DFT results

According to r2SCAN, AlGaF6 (R-3) has a volume of the unit cell (hexagonal axes) of 266.4 Å³ and a number of formula units Z of 3.

According to r2SCAN, Hf₄AgN₂ (#63) has a volume of the unit cell of 430.6 Å³ and a number of atoms in the cell of 28.

According to PBEsol, Sc4AlN5 (I4/mmm) has a volume of the unit cell (20 atoms) of 214.2 Å³.

According to r2SCAN, Au₃CuIn (#14) has a volume of the unit cell (Z = 4) of 343.8 Å³ and a volume per atom of 17.19 Å³.